Computed values

Ni₃Cu₂Ge₂ (R-3m, rhombohedral) was studied in r2SCAN, where its E_hull equals 64 meV/atom, its E_coh equals 4.34 eV per atom, its electronic DOS g(E_F) equals 0.44 per eV per atom, its band value of the electronic specific heat coefficient equals 7.21 mJ/(mol K²) and its density equals 8.80 g/cm3.

Within PBEsol+DMFT, Ni₃Al₃Si (R-3m, rhombohedral) is found to have a Sommerfeld coefficient γ of 5.516 mJ/(mol K²).

Within r2SCAN, V₅Ga₂Si (I4/mcm, tetragonal) is found to have an E_hull of 67 meV/atom, an E_coh of 4.55 eV per atom, an electronic DOS g(E_F) of 0.31 per eV per atom, a band value of the electronic specific heat coefficient of 5.92 mJ/(mol K²) and a density of 6.35 g/cm3.

Within r²SCAN+rVV10, LiAg₂NpCl₈ (P2/m, monoclinic) is found to have an E_hull of 27 meV/atom, an E_coh of 3.46 eV per atom, an electronic DOS g(E_F) of 0.10 per eV per atom, a band value of the electronic specific heat coefficient of 2.9 mJ/(mol K²), a density of 4.21 g/cm3 and a DFT+SOC formation energy of -1.489 eV per atom.

YNbNi₁₀ (Pmmm, orthorhombic) was studied in r2SCAN, where its E_hull equals 88 meV/atom, its E_coh equals 4.91 eV per atom, its electronic DOS g(E_F) equals 0.78 per eV per atom, its band value of the electronic specific heat coefficient equals 22.1 mJ/(mol K²) and its density equals 8.43 g/cm3.

V₄W₃Ru (Pmmm, orthorhombic) was studied in r2SCAN, where its E_hull equals 21 meV/atom, its E_coh equals 6.31 eV per atom, its electronic DOS g(E_F) equals 0.43 per eV per atom, its band value of the electronic specific heat coefficient equals 8.08 mJ/(mol K²), its density equals 12.57 g/cm3 and its DFT+SOC formation energy equals -0.184 eV per atom.

Within r2SCAN, Cu3In (I4/mmm) is found to have an E_hull of 44 meV/atom, an E_coh of 3.51 eV per atom, an electronic DOS g(E_F) of 0.26 per eV per atom, a band value of the electronic specific heat coefficient of 2.48 mJ/(mol K²) and a density of 9.18 g/cm3.

Within PBEsol+DMFT, CoNiW₂P₄ (P-3m1, trigonal) (under 4.5 GPa) is found to have a Sommerfeld coefficient γ of 7.304 mJ/(mol K²).

Within first-order quasi-harmonic phonons in HSE06 (with r²SCAN's k-mesh correction), CuZn2AlTe4 (I-42m) is found to have a Reuss bulk modulus B_R at 300 K (HSE06) of 48.0 GPa, a mean linear thermal expansivity α_V/3 at 300 K from HSE06 of 9.5 ppm/°C, a thermodynamic Grüneisen parameter at 300 K calculated with the HSE06 hybrid functional of 1.01, a HSE06 isobaric heat capacity at 300 K of 192.0 J/(mol K), a thermal pressure coefficient γ_V at 300 K calculated with HSE06 of 1.40 MPa/K and a vibrationally corrected HSE06 volume V at T = 300 K of 28.61 A^3/atom.

Y₃Zn₄Sn₂ (C2/m, monoclinic) was studied in r2SCAN, where its E_hull equals 19 meV/atom, its E_coh equals 3.35 eV per atom, its electronic DOS g(E_F) equals 0.34 per eV per atom, its band value of the electronic specific heat coefficient equals 7.29 mJ/(mol K²), its density equals 6.42 g/cm3 and its DFT+SOC formation energy equals -0.597 eV per atom.

Fe₂NiPt (I-4m2, tetragonal) was studied in r2SCAN, where its E_hull equals 48 meV/atom, its E_coh equals 5.11 eV per atom, its electronic DOS g(E_F) equals 0.73 per eV per atom, its band value of the electronic specific heat coefficient equals 6.88 mJ/(mol K²), its density equals 11.98 g/cm3 and its DFT+SOC formation energy equals -0.194 eV per atom.

Within r2SCAN, ScAmSe3 (Cmcm) is found to have an E_hull of 38 meV/atom, an E_coh of 4.65 eV per atom, an electronic DOS g(E_F) of 0.56 per eV per atom, a band value of the electronic specific heat coefficient of 6.60 mJ/(mol K²), a density of 7.13 g/cm3 and a DFT+SOC formation energy of -1.890 eV per atom.

MoSi (P2₁3, cubic) was studied in PBEsol+DMFT, where its Sommerfeld coefficient γ equals 3.662 mJ/(mol K²).

BaPdPtSn₂ (I-4m2, tetragonal) was studied in r2SCAN, where its E_hull equals 68 meV/atom, its E_coh equals 4.43 eV per atom, its electronic DOS g(E_F) equals 0.58 per eV per atom, its band value of the electronic specific heat coefficient equals 6.85 mJ/(mol K²), its density equals 8.84 g/cm3 and its DFT+SOC formation energy equals -0.743 eV per atom.

Within r2SCAN, Zr₃AuC (Cmcm, orthorhombic) is found to have an E_hull of 0.0 meV/atom, an E_coh of 6.38 eV per atom, an electronic DOS g(E_F) of 0.55 per eV per atom, a band value of the electronic specific heat coefficient of 6.50 mJ/(mol K²), a density of 8.83 g/cm3 and a DFT+SOC formation energy of -0.780 eV per atom.

Within a learned potential, harmonic, on a structure that the potential relaxed and DFT didn't, Ca₃As₂F₄ (C222₁, orthorhombic) is found to have an upper edge divided by lower edge of the lowest-frequency gap in the phonon spectrum computed with a machine-learning force field (1 without a gap) of 1, a ZPE (MLIP) of 41.2 meV/atom and a harmonic lattice entropy at 298 K from ML force field phonons of 245.7 J/(mol K).